First-principles data

Crystal; Space group; Method; Shortest distance from Au to its first shell of neighbours [Å]; Longest distance from Au to its first shell of neighbours [Å]
Cs₄AuHCl₂; P2/m; DFT-HSE06; 3.581; 3.590